| Crystal | Space group | Case | Functional | Remark | Result |
|---|---|---|---|---|---|
| BaGaAlTe4 | P4/nbm | Te vacancy, in the growth that favours it most | r²SCAN+rVV10 with HSE06 band edges | further charges may be stable | formation energy in the +2 charge state with the Fermi level at the valence band maximum 0.51 eV; formation energy in the +1 charge state with the Fermi level at the valence band maximum 1.12 eV; formation energy in the 0 charge state with the Fermi level at the valence band maximum 1.91 eV |
| orthorhombic Ti₂BaO₅ | No. 62 | vacancy on the Ti sublattice, site 4c at 0.15 0.25 0.59, in the growth that favours it most | r²SCAN with HSE06 band edges | - | formation energy in the -2 charge state with the Fermi level at the valence band maximum 9.13 eV; formation energy in the -3 charge state with the Fermi level at the valence band maximum 11.74 eV; formation energy in the -4 charge state with the Fermi level at the valence band maximum 14.38 eV |
| monoclinic MgTi₂O₁₀P₂ | No. 14 | Al dopant on a Ti site, in the growth that favours it most | r²SCAN with HSE06 band edges | - | formation energy in the +2 charge state with the Fermi level at the valence band maximum 0.87 eV; formation energy in the -1 charge state with the Fermi level at the valence band maximum 3.48 eV |
| rhombohedral LaBa₂SbO₆ | No. 148 | Mg dopant on a La site, in the growth that favours it most | r²SCAN with HSE06 band edges | - | formation energy in the 0 charge state with the Fermi level at the valence band maximum 1.44 eV; formation energy in the -1 charge state with the Fermi level at the valence band maximum 2.50 eV |
| rhombohedral TiSrO₃ | No. 167 | N dopant on an O site, in the growth that favours it most | r²SCAN with HSE06 band edges | further charges may be stable; By its imaginary polar vibration the perfect crystal would distort at 0 K, and these numbers are for the undistorted form | formation energy in the +3 charge state with the Fermi level at the valence band maximum -2.02 eV; formation energy in the +2 charge state with the Fermi level at the valence band maximum -0.89 eV; formation energy in the +1 charge state with the Fermi level at the valence band maximum 0.84 eV; formation energy in the 0 charge state with the Fermi level at the valence band maximum 2.15 eV; formation energy in the -1 charge state with the Fermi level at the valence band maximum 3.56 eV |
| monoclinic ThK₂SeS₂ | No. 12 | Nb dopant on a Th site, in the growth that favours it most | r²SCAN+rVV10 with HSE06 band edges | - | formation energy in the +2 charge state with the Fermi level at the valence band maximum -0.88 eV; formation energy in the +1 charge state with the Fermi level at the valence band maximum -0.50 eV; formation energy in the 0 charge state with the Fermi level at the valence band maximum 1.43 eV; formation energy in the -1 charge state with the Fermi level at the valence band maximum 4.00 eV; formation energy in the -2 charge state with the Fermi level at the valence band maximum 7.29 eV |
| tetragonal AsF₅ | No. 87 | vacancy on the F sublattice, site 8h at 0.07 0.26 0, in the growth that favours it most | r²SCAN+rVV10 with HSE06 band edges | By its imaginary polar vibration the perfect crystal would distort at 0 K, and these numbers are for the undistorted form | formation energy in the +1 charge state with the Fermi level at the valence band maximum -2.77 eV; formation energy in the 0 charge state with the Fermi level at the valence band maximum 1.49 eV; formation energy in the -1 charge state with the Fermi level at the valence band maximum 6.01 eV |
| chalcopyrite Ga₂SbAs | - | O dopant on an As site, in the growth that favours it most | r²SCAN+rVV10 with HSE06 band edges | - | formation energy in the +1 charge state with the Fermi level at the valence band maximum 2.06 eV; formation energy in the 0 charge state with the Fermi level at the valence band maximum 2.52 eV; formation energy in the -1 charge state with the Fermi level at the valence band maximum 2.71 eV; formation energy in the -2 charge state with the Fermi level at the valence band maximum 4.08 eV; formation energy in the -3 charge state with the Fermi level at the valence band maximum 5.58 eV |
| Cu2HgSnTe2Se2 | C2 | Ni on Sn's site, in the growth that favours it most | r²SCAN+rVV10 with HSE06 band edges | - | formation energy in the +1 charge state with the Fermi level at the valence band maximum 1.66 eV; formation energy in the 0 charge state with the Fermi level at the valence band maximum 0.79 eV; formation energy in the -2 charge state with the Fermi level at the valence band maximum 1.89 eV |
| trigonal Fr₃LuP₂O₈ | No. 164 | N dopant on an O site, site 6i at 0.19 0.81 0.64, in the growth that favours it most | r²SCAN with HSE06 band edges | - | formation energy in the 0 charge state with the Fermi level at the valence band maximum 2.12 eV; formation energy in the -1 charge state with the Fermi level at the valence band maximum 4.89 eV |
| half-Heusler TaCoSn | F-43m | Ta vacancy, in the growth that favours it most | r²SCAN with HSE06 band edges | - | formation energy in the -1 charge state with the Fermi level at the valence band maximum 3.82 eV; formation energy in the -2 charge state with the Fermi level at the valence band maximum 4.69 eV; formation energy in the -3 charge state with the Fermi level at the valence band maximum 5.97 eV |
| tetragonal HgP₂ | No. 96 | Ge dopant on a P site, site 8b at 0.19 0.71 0.43, in the growth that favours it most | r²SCAN with HSE06 band edges | - | formation energy in the 0 charge state with the Fermi level at the valence band maximum 1.03 eV; formation energy in the -1 charge state with the Fermi level at the valence band maximum 1.47 eV |
| Mg2Si | Fm-3m | Al on Si's site, in the growth that favours it most | r²SCAN with HSE06 band edges | - | formation energy in the 0 charge state with the Fermi level at the valence band maximum 1.18 eV; formation energy in the -1 charge state with the Fermi level at the valence band maximum 1.29 eV |
| orthorhombic Sn₂Ca₅As₆ | No. 55 | Sn interstitial, in the growth that favours it most | r²SCAN+rVV10 with HSE06 band edges | - | formation energy in the -2 charge state with the Fermi level at the valence band maximum 3.59 eV |
| trigonal Bi₂Ca₂Se₅ | No. 164 | La dopant on a Ca site, in the growth that favours it most | r²SCAN+rVV10 with HSE06 band edges | - | formation energy in the +1 charge state with the Fermi level at the valence band maximum -0.48 eV; formation energy in the 0 charge state with the Fermi level at the valence band maximum 0.95 eV |
| tetragonal InMg₂CuS₄ | No. 121 | Li dopant on a Mg site, in the growth that favours it most | r²SCAN with HSE06 band edges | further charges may be stable | formation energy in the 0 charge state with the Fermi level at the valence band maximum 0.89 eV; formation energy in the -1 charge state with the Fermi level at the valence band maximum 1.49 eV |
| 2H-WSe₂ | No. 194 | Mo dopant on a W site, in the growth that favours it most | r²SCAN+rVV10 with HSE06 band edges | further charges may be stable | formation energy in the 0 charge state with the Fermi level at the valence band maximum -0.01 eV |
| chalcopyrite InAgTe₂ | - | antisite In on the Te sublattice, in the growth that favours it most | r²SCAN+rVV10 with HSE06 band edges | - | formation energy in the +3 charge state with the Fermi level at the valence band maximum 1.86 eV; formation energy in the +2 charge state with the Fermi level at the valence band maximum 1.77 eV; formation energy in the +1 charge state with the Fermi level at the valence band maximum 1.51 eV; formation energy in the 0 charge state with the Fermi level at the valence band maximum 2.01 eV; formation energy in the -1 charge state with the Fermi level at the valence band maximum 2.81 eV; formation energy in the -2 charge state with the Fermi level at the valence band maximum 4.53 eV |
| monoclinic Mg₃TeSe₂ | No. 9 | N dopant on a Te site, in the growth that favours it most | r²SCAN+rVV10 with HSE06 band edges | further charges may be stable | formation energy in the 0 charge state with the Fermi level at the valence band maximum 2.52 eV; formation energy in the -1 charge state with the Fermi level at the valence band maximum 3.27 eV |
| GaS | R-3m | interstitial H, in the growth that favours it most | r²SCAN+rVV10 with HSE06 band edges | - | formation energy in the +1 charge state with the Fermi level at the valence band maximum 0.71 eV; formation energy in the 0 charge state with the Fermi level at the valence band maximum 2.47 eV; formation energy in the -1 charge state with the Fermi level at the valence band maximum 3.05 eV |
| tetragonal InO | No. 139 | C dopant on an O site, in the growth that favours it most | r²SCAN with HSE06 band edges | - | formation energy in the +4 charge state with the Fermi level at the valence band maximum 2.28 eV; formation energy in the +3 charge state with the Fermi level at the valence band maximum 2.22 eV; formation energy in the +2 charge state with the Fermi level at the valence band maximum 2.27 eV; formation energy in the +1 charge state with the Fermi level at the valence band maximum 3.79 eV |
| CdTe | - | Sb dopant on a Te site, in the growth that favours it most | r²SCAN+rVV10 with HSE06 band edges | further charges may be stable | formation energy in the +1 charge state with the Fermi level at the valence band maximum 1.09 eV; formation energy in the 0 charge state with the Fermi level at the valence band maximum 0.91 eV; formation energy in the -1 charge state with the Fermi level at the valence band maximum 1.43 eV |
| hexagonal MoSeS | No. 187 | vacancy on the Mo sublattice, site 1d at 1/3 2/3 0.5, in the growth that favours it most | r²SCAN+rVV10 with HSE06 band edges | - | formation energy in the +2 charge state with the Fermi level at the valence band maximum 3.87 eV; formation energy in the +1 charge state with the Fermi level at the valence band maximum 3.29 eV; formation energy in the 0 charge state with the Fermi level at the valence band maximum 3.58 eV; formation energy in the -1 charge state with the Fermi level at the valence band maximum 4.37 eV; formation energy in the -2 charge state with the Fermi level at the valence band maximum 5.53 eV |
| Cu2CdGeTe3S | Cm | Te on S's site, in the growth that favours it most | r²SCAN+rVV10 with HSE06 band edges | - | formation energy in the 0 charge state with the Fermi level at the valence band maximum 0.01 eV |